tetragonal MgIn2SnN4 [#121]
functional: r²SCAN+D3(BJ)-ATM
cell volume: 234.6 Å³
number of atoms in the cell: 16

tetragonal Ba4OTe3 [#129]
functional: r²SCAN
cell volume: 614.7 Å³
number of atoms in the cell: 16

tetragonal Ca4Mg [#87]
functional: GGA-PBEsol
cell volume: 367.5 Å³
number of formula units Z: 2

orthorhombic MnCrC2 [#38]
functional: GGA-PBEsol
cell volume: 61.51 Å³
number of formula units Z: 2
volume per atom: 7.689 Å³

GaAl3As4 [P-43m]
functional: GFN1-xTB (tight binding)
cell volume: 178.0 Å³
number of formula units Z: 1
volume per atom: 22.25 Å³

monoclinic Ta8NbW2 [#12]
functional: r²SCAN
cell volume (Z = 2): 387.0 Å³
volume per atom: 17.59 Å³

tetragonal Bi7Ga16PS32 [#79]
functional: r²SCANh
cell volume: 2737 Å³
number of atoms in the cell: 112

Ta2AsSe2 [R3m]
functional: r²SCAN+rVV10
cell volume (hexagonal axes, Z = 3): 299.5 Å³